We ran Boltzmann equation in r2SCAN+rVV10 on tetragonal AgZn<sub>2</sub>InTe<sub>4</sub> (space group #82) (temperature: 300) and found that its mean lattice thermal conductivity in r2SCAN with dispersion forces at 300 K is 3.76 W/(m K), its lattice thermal conductivity in its worst direction at 300 K by the Boltzmann equation in r2SCAN is 3.50 W/(m K), its ratio of the best direction's lattice thermal conductivity to the worst's at 300 K by the Boltzmann equation in r2SCAN is 1.11, its mean width of the phonons, as a share of their frequency, at 300 K by the Boltzmann equation in r2SCAN is 1.72 % and its share of the lattice thermal conductivity that is tunnelling between modes at 300 K by the Boltzmann equation in r2SCAN is 2.29 %. We ran Boltzmann equation in r2SCAN+rVV10 on monoclinic CaNiCo<sub>2</sub>O<sub>6</sub> (space group #12) (temperature: 300) and found that its mean lattice thermal conductivity in r2SCAN with dispersion forces at 300 K is 30.7 W/(m K), its lattice thermal conductivity in its worst direction at 300 K by the Boltzmann equation in r2SCAN is 7.99 W/(m K), its ratio of the best direction's lattice thermal conductivity to the worst's at 300 K by the Boltzmann equation in r2SCAN is 5.57, its mean width of the phonons, as a share of their frequency, at 300 K by the Boltzmann equation in r2SCAN is 0.47 % and its share of the lattice thermal conductivity that is tunnelling between modes at 300 K by the Boltzmann equation in r2SCAN is 0.86 %.